First-principles data

According to r2SCAN, FeHf6Te2 (space group P-62m, hexagonal) has a magnetisation of 0.038 T and a spin polarisation at Fermi level of -8 %.